We ran WC on Ba4As (No. 221) and found that its unit cell volume is 253.0 Å³ and its number of formula units Z is 1. When Zn3O4 (No. 227) is calculated with PET-MAD-S 1.6 (machine-learned potential), the conventional cell volume (56 atoms) is 590.5 Å³.